Al<sub>2</sub>NiPtCo<sub>2</sub> in P4mm | DFT-r2SCAN (remark: another spin order may be lower) | net magnetic moment: 1.62 μB per formula unit
SnIrSc in Pnma | DFT-r2SCAN | net magnetic moment: 0.00 μB per formula unit
SnVO<sub>4</sub> in I4<sub>1</sub>md | vdW-DF-cx (remark: other calculations of this phase find no net moment) | net magnetic moment: 1.00 μB per formula unit
IrNaF<sub>6</sub> in R-3m | mTASK (remark: another spin order may be lower) | net magnetic moment: 2.0 μB per formula unit
CrGaF<sub>6</sub> in P312 | r2SCAN+U (remark: the magnetic order is undecided) | net magnetic moment: 3.00 μB per formula unit
GdNi3 in R-3m | DFT-r2SCAN | net magnetic moment: 6.54 μB per formula unit
Co<sub>2</sub>Au<sub>2</sub>TeO<sub>6</sub> in C2/m | optB86b-vdW+SOC (remark: another spin order may be lower) | net magnetic moment: 5.93 μB per formula unit
VZrS<sub>4</sub> in P-6m2 | DFT (LDA) (remark: doubtful) | net magnetic moment: 0.43 μB per formula unit
TiNi<sub>2</sub>SiO<sub>6</sub> in P6<sub>3</sub>22 | r2SCAN+U | net magnetic moment: 0.00 μB per formula unit
Rh3Pd2Ni2 in R3m | DFT-PBE (remark: another spin order may be lower) | net magnetic moment: 1.90 μB per formula unit
CuLuO<sub>2</sub> in P6<sub>3</sub>/mmc | r2SCAN+U | net magnetic moment: 0.00 μB per formula unit
Nb<sub>3</sub>TaN<sub>6</sub> in Pmc2<sub>1</sub> | DFT-r2SCAN | net magnetic moment: 0.00 μB per formula unit
Hf4Sn2N3 in Cmcm | DFT-r2SCAN | net magnetic moment: 0.00 μB per formula unit
BaLiP in P6<sub>3</sub>/mmc | DFT-HSE06 | net magnetic moment: 0.00 μB per formula unit
CsBaCO<sub>3</sub>F in P-6m2 | DFT-r2SCAN | net magnetic moment: 0.00 μB per formula unit
TaGaSrO<sub>5</sub> in C2/c | r2SCANh | net magnetic moment: 0.00 μB per formula unit
HgAgBa<sub>4</sub>GeSb in P4/mmm | DFT-r2SCAN | net magnetic moment: 0.00 μB per formula unit
pyrite iron disulphide | revPBE+D3 | net magnetic moment: 0.00 μB per formula unit
ScAuS<sub>2</sub> in R-3m | DFT-HSE06 | net magnetic moment: 0.00 μB per formula unit
SrRuSbO6 in P312 | DFT-r2SCAN | net magnetic moment: 0.00 μB per formula unit
NiPd<sub>4</sub>Fe<sub>4</sub>Mn in P4mm | MS1 (remark: another spin order may be lower) | net magnetic moment: 18.06 μB per formula unit
Ni₆ZnIn in P6̄m2 | AM05 (remark: another spin order may be lower) | net magnetic moment: 1.75 μB per formula unit
NiAgFe in I4mm | BLYP (remark: another spin order may be lower) | net magnetic moment: 3.27 μB per formula unit
spinel-type AlFe<sub>2</sub>O<sub>4</sub> | DFT-r2SCAN | net magnetic moment: 9.00 μB per formula unit
PdPb<sub>2</sub>CaO<sub>6</sub> in Cmmm | DFT-r2SCAN | net magnetic moment: 0.00 μB per formula unit
NiLaLi in Pnma | DFT-r2SCAN | net magnetic moment: 0.00 μB per formula unit
CsBa2Au5Sn in P3m1 | DFT-PBE | net magnetic moment: 0.52 μB per formula unit
WAg<sub>4</sub>O<sub>5</sub> in C2/m | DFT-HSE06 | net magnetic moment: 0.00 μB per formula unit
NaInS2 in R-3m | DFT-HSE06 | net magnetic moment: 0.00 μB per formula unit
HgLiRbCl<sub>4</sub> in I-4 | HSEsol | net magnetic moment: 0.00 μB per formula unit
NaBa3Ru2O9 in P63/mmc | DFT-r2SCAN | net magnetic moment: 0.00 μB per formula unit
TaTiS<sub>4</sub> in P2/m | r2SCAN+rVV10 | net magnetic moment: 0.00 μB per formula unit